Computed values

MgRh2P2 (I4/mmm) / DFT-r2SCAN / ħω_p 2.47 eV / root-mean-square Fermi velocity 3.86 ×10⁵ m/s / ρ0λ product 33.6 ×10⁻¹⁶ Ω m² / lowest free-carrier plasma energy 2.18 eV / largest intraband plasma frequency 2.97 eV / electrical resistivity times electron mean free path (ρ·λ) for transport along the best axis 22.3 ×10⁻¹⁶ Ω m²
double perovskite Ba2CaO6Te / r2SCAN+rVV10 / rigidity modulus 75 GPa / E-modulus 187 GPa
Am2O16Zr7 (#148) / DFT-r2SCAN / average Bader charge of Am 1.67 e / average Bader charge of Zr 2.66 e / average Bader charge of O -1.37 e
C14H20O8 (#5) / r2SCAN+rVV10 shifted to the HSE06 gap / refractive index for 589 nm light polarised parallel to the b-axis 1.55 / real part of the refractive index at 589 nm with the electric field 36° off the a axis 1.59 / n at 589 nm along the indicatrix axis 32° from the crystallographic c axis 1.60
Ru2SiZr (#225), p-type conduction / HSE06 + spin-orbit coupling / highest power factor normalised by the relaxation time at 300 K with a Seebeck coefficient of magnitude no less than 100 microvolts per K 4.0 ×10¹⁰ W/(m K² s)
B57C5N38 glass (2.523 g/cc) / r2SCAN+rVV10 (remark: a learned potential made the glass) / E-modulus 289 GPa / ⟨CN⟩ 3.45 / mean bond length ⟨d⟩ 1.531 Å / E_form -0.640 eV atom⁻¹ / pressure 2.2 GPa
EuIn (#123) / DFT-r2SCAN / λ_dip (reflectance) 740 nm / dip reflectance 47 %
Ca2Rb3Se6U (#12) / r2SCAN+rVV10 / formation energy relative to the convex hull 0.0 meV atom⁻¹ / atomisation energy per atom 4.22 eV atom⁻¹ / D_calc 4.72 g/cm³ / formation energy per atom including spin-orbit coupling -1.804 eV atom⁻¹
CrO (Cccm), (111) surface, ending in O over 2 Cr, from the bulk band edges / r2SCAN+U / surface ionisation energy 4.7 eV
NiO2Sr (#19), (001) surface, NSP calculation / DFT-r2SCAN / γ_surf 0.8 J m-2
Sc5PdAl4 (P4/mmm) / DFT-r2SCAN / DOS at EF 0.38 per eV per atom
GaIrMg2 (#194) / r2SCAN+rVV10 / calculated VBM–CBM gap 0.0 eV
Ag(111) (Fm-3m)/K2PtCl6(111) (Fm-3m) interface / r2SCAN+rVV10 (remark: this method failed a lab check: work of separation) / ideal work of separation 0.649 J m-2
LiAgTlAlS4 (I-4) / PET-OMat-S (machine-learned potential) / volume 23 Å³/atom
C6H4BrHgNO2 (#15) / r2SCAN+rVV10 / monolayer thickness excluding van der Waals radii 10.73 Å / interlayer spacing in the crystal 7.27 Å / closest interlayer contact distance 2.79 Å
STi3 (#82) / DFT-r2SCAN / volume-specific absorption cross-section σ_abs/V of a small sphere in H₂O (400–700 nm) 13 μm²/μm³ / volume-specific absorption cross-section σ_abs/V of a small sphere in H₂O (700–1350 nm) 4.1 μm²/μm³